When a vacancy on the vanadium sublattice in scheelite-type lutetium orthovanadate [I41/a, #88] (at the allowed chemical potentials that minimize its formation energy) is calculated with r2SCAN with HSE06 band edges (remark: further charges may be stable), the formation energy at the VBM for charge state +2 is 2.66 eV, the formation energy at the VBM for charge state +1 is 4.21 eV, the formation energy at the VBM for charge state 0 is 6.34 eV, the formation energy at the VBM for charge state -1 is 8.83 eV, the formation energy at the VBM for charge state -2 is 11.47 eV and the formation energy at the VBM for charge state -3 is 14.53 eV.
When Mg-site Ni in MgCdTe2 [P3m1, #156] is calculated with r2SCAN+rVV10 with HSE06 band edges, the full width at half maximum of the emission band at 300 K for hole capture at charge -1 is 0.23 eV.
When RbLiTl2Se2 [Pmc21, #26] is calculated with r2SCAN+rVV10, the V/N is 30 Å^3/atom.
When NbPt2Ni [I4/mmm, #139] (cell parameters taken from HfPt2Ni) is calculated with PET-OMat-S (machine-learned potential), the K_0 is 195 GPa.
We ran r2SCAN+U on the (10-1) surface plane of Nb9MoO25 [C2, #5] (O termination above Nb, O (out of NbO), half a layer of O, Nb (out of NbO), O, O and O) and found that its surface energy γ is 0.9 J/m2.
When copper(II) bromide (CuBr2) [C2/m, #12] is calculated with r2SCAN+rVV10, the V/N is 26 Å^3/atom.
When CsRbO2Cl [Cm, #8] is calculated with HSE06, the lowest zone-center optical phonon frequency (negative if imaginary) is 50.56 cm^-1.
When Ti4CoC2 [Cmcm] is calculated with r²SCAN, the mean Bader effective charge Q_B of Ti is 1.47 e, the mean Bader effective charge Q_B of Co is -1.86 e and the mean Bader effective charge Q_B of C is -2.00 e.
When Y2NS [R-3m, #166] is calculated with r²SCAN, the calculated density is 5.24 g cm⁻³, the decomposition energy (negative if stable) is 9 meV/atom, the atomisation energy per atom is 6.10 eV atom⁻¹ and the Fermi-level density of states is 0.31 per eV per atom.
We ran r²SCAN on Ce3CuSiS7 [P63, #173] and found that its energy separation to the next valence band of the same spin is 0.00 eV and its splitting between the highest spin-up and highest spin-down valence states is 1.02 eV.
When MnFeSi [P-62m] is calculated with r²SCAN, the mean Bader effective charge Q_B of Mn is 0.55 e, the mean Bader effective charge Q_B of Fe is -0.13 e and the mean Bader effective charge Q_B of Si is -0.42 e.
When an interstitial Al atom in In3GaSb4 [P-43m, #215] is calculated with r2SCAN+rVV10, against HSE06's band edges, the min(E_T − E_V, E_C − E_T) for the deepest defect level is 0.01 eV.
When Ba2Ca3Al5Sn [P-6m2] is calculated with r²SCAN, the imaginary part of the interband dielectric function at 3 eV is 12 and the imaginary part of the interband dielectric function at 5 eV is 4.9.
When Zn2PdO4 [Imma] is calculated with r²SCAN, the effective mass of holes in the a direction is 0.79 m₀, the m_h* along c is 2.6 m₀ and the hole effective mass along the b axis is 3.5 m₀.
We ran r²SCAN on ZrCo3Ge2 [C2/m, #12] and found that its Zr 4d PDOS at E_F (states/eV/Zr atom) is 0.50, its Co 3d PDOS at E_F (states/eV/Co atom) is 0.64, its Ge 4s PDOS at E_F (states/eV/Ge atom) is 0.018 and its Ge 4p PDOS at E_F (states/eV/Ge atom) is 0.18.
When Pb2PaVO6 [P21/c, #14] is calculated with r²SCAN, the magnetic moment per atom is 0.0 Bohr magnetons per atom.
When TaVPt6 [P4/mmm] is calculated with r2SCAN+SOC, the spin magnetization μ₀M is 0.20 T.
When V2RhCo [P4/mmm, #123] is calculated with PBEsol, the elastic Debye temperature θ_D is 453.2 K.
When Sr2BiO4 [Pbam, #55] is calculated with HSE06, the calculated band gap E_g is 0.0 eV.
When C10H6I2 [Cc, #9] is calculated with r2SCAN+rVV10, the slope of E_g versus pressure is -82.9 meV/GPa, the calculated bandgap volume deformation potential α_V is 0.93 eV, the calculated hydrostatic deformation potential of the lowest direct gap (dE/d ln V) is 0.56 eV and the inverse volume compressibility is 11.2 GPa.
When the 119Sn Mössbauer spectrum of K2MgSnS4 [I-4, #82] is calculated with r2SCAN+rVV10, the δ_IS (Sn, rel. to CaSnO3 or SnO2) is 1.26 mm/s, the QS(Sn) is -0.49 mm/s, the Sn-site V_zz is 5.93 ×10²¹ V/m² and the tin electric field gradient (EFG) asymmetry parameter is 0.00.
We ran r²SCAN on LaRhGe [I41md] and found that its G is 22.5 GPa, its Young's modulus (Y) is 62.9 GPa, its transverse contraction ratio is 0.40, its calculated density is 7.69 g cm⁻³, its inverse volume compressibility is 100 GPa and its Ranganathan–Ostoja-Starzewski anisotropy index is 0.57.
We ran r²SCAN on BaSrIrGa [R3m, #160] (remark: doubtful) and found that its basal-plane resistivity due to electron-phonon scattering at 300 K is 68.30 μΩ-cm, its c-axis resistivity due to electron-phonon scattering at 300 K is 147.1 μΩ-cm, its EPC constant λ is 0.262 and its electron mean free path at 300 K is 6.558 nm.
When SbB4P3As2 [R3m, #160] (under 6 GPa pressure) is calculated with SCAN, the D(E) averaged from about 0.2 eV below to about 0.2 eV above E_F is 0.100 states/eV per atom.